| crystal | space group | functional | result |
|---|---|---|---|
| Rb2Li2SiO4 | P-1 | r2SCAN | volume of the conventional unit cell 255.6 Å³; number of formula units Z 2 |
| Pd3Se | I-4 | PBEsol | volume of the conventional unit cell (32 atoms) 493.3 Å³ |
| NiTi2 | Fmmm | r2SCAN | conventional cell volume (12 atoms) 173.3 Å³ |
| NiCoRu2Sr4Si4 | I-42m | PET-OMat-S (machine-learned potential) | cell volume V (Z = 2) 581.6 Å³ |